Simulation summary

7 µm of 2H-Al2GaInN4, doped to 2e15 cm⁻³ by PBEsol => energy above the binaries 67.5 meV per atom
10-µm-thick 3C-C drift layer doped to 1 × 10¹⁶ cm⁻³ by PBEsol => energy above the binaries 0.0 meV per atom